Calculated properties

Compound & Symmetry & System & Functional & Remark & Result & lab value \\
\hline
monoclinic Pb$_{4}$Cd$_{2}$S$_{3}$Se$_{3}$ & C2/m & [010] axis strained uniaxially by +2.25% & r²SCAN & - & lowest zone-centre optic mode frequency (negative when imaginary) -35.38 cm-1 & - \\
(100) cubic ordered CdTe$_{0.75}$Se$_{0.25}$ surface & P-43m & terminated by a half layer of Cd over TeSe and, on the other side, terminated by a half layer of Cd over 2 Te & r2SCAN+rVV10 & - & surface energy averaged over both terminations 0.46 J m-2; mean direction-averaged surface stress (tensile positive) 0.1 N/m & - \\
monoclinic Zr$_{8}$C$_{3}$N$_{2}$ & C2/m & - & r²SCAN & - & C$_{44}$ 70.5 GPa; C$_{55}$ 71.4 GPa; C$_{66}$ 124 GPa; C$_{15}$ 13.5 GPa; C$_{25}$ -9.4 GPa; C$_{35}$ 0.6 GPa & - \\
rubidium potassium neptunium sulfide (RbK2NpS4) & No. 10 & - & r2SCAN+rVV10 & - & hole mass along the b-axis 1.3 m0 & - \\
amorphous Si$_{0.74}$La$_{0.26}$O$_{x}$N$_{y}$ (N/(N+O) = 0.17) & - & - & a learned potential & - & specific mass 3.582 g/cm³; total atomic number density 70.043 atoms/nm³; average cation CN 4.769 & - \\
tetragonal Zr$_{5}$BN$_{4}$ & I4/m & - & r²SCAN & - & unscreened Drude plasma frequency ħω_p 5.72 eV; lowest principal unscreened plasma frequency 5.28 eV; ħω of the lowest plasmon 14.35 eV; −ε$_{1}$/ε$_{2}$ at 633 nm 0.47; solar absorptivity of the opaque material 40 %; visible light transmission (VLT) through a 10 nm film 57 % & - \\
wurtzite-stannite CZGS & Pmn2$_{1}$ & Zn-site Ir, 1 in every 4 substituted & vdW-DF-cx & - & total magnetic moment per cell 0.916 Bohr magnetons; highest spin moment of any atom 0.452 Bohr magnetons & - \\
monoclinic Ag$_{2}$In$_{4}$Ni$_{2}$BiSb$_{3}$ & C2 & - & HSE06 & - & enthalpy of formation 0.0 eV atom⁻¹ & - \\
Mg3BN3 & P4/mmm & N vacancy, site 1c at 0.5 0.5 0 & DD-RSH-CAM & further charges may be stable & (+3/+2) CTL above the VBM 0.60 eV; (+3/+2) CTL below the CBM 1.28 eV; (+2/+1) CTL above the VBM 1.22 eV; (+2/+1) CTL below the CBM 0.65 eV; (+1/0) CTL above the VBM 1.85 eV; (+1/0) CTL below the CBM 0.02 eV & - \\
monoclinic K$_{2}$Ti$_{4}$O$_{9}$ (potassium tetratitanate) & C2/m & at 300 kelvin & r²SCAN & - & κ$_{ph}$ 2.5 W/(m·K); lattice contribution to thermal conductivity in the isotopically pure limit 2.5 W/(m·K); phonon thermal conductivity for a grain size of 100 nm 2.2 W/(m·K); lattice contribution to the thermal diffusivity 1.1 mm²/s; constant-volume volumetric heat capacity ρc_v 2.38 MJ/(m³ K); heat-capacity-weighted mean anharmonic linewidth relative to frequency (%) 2.9 & - \\
(001) monoclinic Sn$_{3}$AsTe$_{2}$ surface & C2/m & 13.1-Å-thick slab & PET-MAD-S 1.6 (machine-learned potential) & - & surface energy 0.2 J m-2 & - \\
monoclinic Ba$_{2}$Ru$_{3}$B$_{5}$ & C2 & - & r²SCAN & - & unscreened Drude plasma frequency ħω_p 2.52 eV; lowest principal unscreened plasma frequency 1.77 eV; ħω of the lowest plasmon 12.24 eV; solar absorptivity of the opaque material 54 %; visible light transmission (VLT) through a 10 nm film 30 %; width of the photon-energy range with hyperbolic dispersion 0.00 eV & - \\
tetragonal AgMg$_{4}$(AsO$_{4}$)$_{3}$ & I-42d & - & r²SCAN & - & hull distance 0.0 meV per atom; cohesive energy 4.67 eV atom⁻¹; volumetric mass density 4.57 g/cm³ & - \\
monoclinic Ca$_{3}$Ga$_{4}$Ge$_{6}$ & C2/m & - & r²SCAN & - & Ga 4s orbital occupancy per atom 1.1; occupied Ga 4s band centre relative to E$_{F}$ -7.24 eV; Ga 4p orbital occupancy per atom 2.2; occupied Ga 4p band centre relative to E$_{F}$ -4.07 eV; Ge 4s orbital occupancy per atom 1.3; occupied Ge 4s band centre relative to E$_{F}$ -9.01 eV & - \\
orthorhombic Sc$_{3}$ZrSi$_{8}$ & Pmm2 & - & r²SCAN & - & unscreened Drude plasma frequency ħω_p 4.50 eV; lowest principal unscreened plasma frequency 2.63 eV; ħω of the lowest plasmon 17.42 eV; solar absorptivity of the opaque material 43 %; visible light transmission (VLT) through a 10 nm film 22 %; width of the photon-energy range with hyperbolic dispersion 0.00 eV & - \\
CdZnS2 & P-4m2 & at 600 K & r²SCAN & - & κ$_{L}$,a 5.8 W/(m·K); LTC along the b-axis 5.8 W/(m·K); c-axis lattice thermal conductivity 5.4 W/(m·K) & - \\
tetragonal LiAgGa$_{2}$Se$_{4}$ & I-4 & - & r²SCAN & - & bulk modulus B$_{0}$ 47 GPa & - \\
trigonal K$_{3}$HgMn$_{2}$Cl$_{9}$ & P-3m1 & - & r2SCAN + SOC & - & magnetocrystalline anisotropy K -0.0089 MJ/m³; E$_{MCA}$ -0.011 meV per magnetic atom & - \\
tetragonal Mg$_{4}$PdCu & I422 & - & r²SCAN & - & CIE L* 93; CIELAB red-green coordinate a* -2; b* 6; C* (CIELAB color) 6 & - \\
rhombohedral Pb$_{4}$SnSe$_{3}$Te$_{2}$ & R3m & biaxially strained by -0.75% in the (11-20) plane & PET-OMat-S (machine-learned potential) & - & strain-induced change in total energy 0.750 meV per atom; average in-plane stress (tensile positive) -0.528 GPa & - \\
tetragonal TiTaMg$_{2}$ & P4/mmm & - & MACE-MPA-0 (machine-learned potential) & - & lowest zone-centre optic mode frequency (negative when imaginary) 86.81 cm-1 & - \\
tetragonal ScTiInAl & I4/mmm & - & LDA & doubtful: it includes the strain energy of another functional's geometry & enthalpy of formation -0.4 eV atom⁻¹ & - \\
orthorhombic Ti$_{3}$MoRu$_{4}$ & Pmmm & - & r²SCAN & - & volumetric mass density 9.221 g/cm³; mean nearest-neighbour (NN) spacing 2.646 Å; unit-cell edge length a 3.051 Å; b lattice parameter 4.356 Å; c 8.726 Å; avg. NN distance at the Mo site (8 neighbors) 2.677 Å & - \\
Bi3(O2)(PO4)3 & C2 & - & r²SCAN & - & average Bi Bader charge 2.16 e; average P Bader charge 3.87 e; average O Bader charge -1.29 e & - \\
ε-iron monosilicide & - & - & PBE+D3 & - & m$_{spin}$(Fe) 0.00 Bohr magnetons & - \\
orthorhombic Sc$_{2}$ZrSe & Cmcm & - & r²SCAN & - & Sc 3d orbital occupancy per atom 2.0; occupied Sc 3d band centre relative to E$_{F}$ -1.38 eV; Zr 4d orbital occupancy per atom 3.2; occupied Zr 4d band centre relative to E$_{F}$ -1.38 eV; Se 4p orbital occupancy per atom 4.5; occupied Se 4p band centre relative to E$_{F}$ -5.38 eV & - \\
orthorhombic TaPdTe$_{5}$ & Cmcm & - & r2SCAN+rVV10 & - & CIE L* 74; CIELAB red-green coordinate a* 1; b* 7; C* (CIELAB color) 7 & - \\
Mn3ZnC & Pm-3m & - & r²SCAN & - & unit-cell edge length a 3.967 Å; volumetric mass density 6.444 g/cm³; mean nearest-neighbour (NN) spacing 2.148 Å; shortest C–X distance (X in the first shell) 1.983 Å; distance from carbon to the furthest atom in its first coordination sphere 1.983 Å & a = 3.92 Å (perovskite) \\
monoclinic CaAs$_{4}$ & P2$_{1}$/c & - & PBEsol & - & mean atomic volume 27 Å^3/atom & - \\
monoclinic Cd$_{2}$Zn & C2/m & at the lattice parameters of Au$_{2}$Zn & WC & - & DOS near E$_{F}$ (about ±0.2 eV) 0.296 states/eV per atom; mean carrier speed at the Fermi energy 13.21 10⁵ m/s & - \\
monoclinic BaSe$_{3}$ (barium triselenide) & Pc & - & r2SCAN+rVV10 & - & band gap pressure coefficient -56.6 meV/GPa; calculated band gap volume deformation potential 1.57 eV; calculated slope of the minimum direct gap vs. ln(V/V$_{0}$) 1.42 eV; bulk modulus B 27.8 GPa & - \\
Zr6CuBi2 & P-62m & - & r²SCAN & - & absorptive part of the interband relative permittivity at 0.5 eV 40; absorptive part of the interband relative permittivity at 0.75 eV 30; absorptive part of the interband relative permittivity at 1 eV 31; absorptive part of the interband relative permittivity at 1.25 eV 27; absorptive part of the interband relative permittivity at 1.5 eV 26; absorptive part of the interband relative permittivity at 2 eV 22 & - \\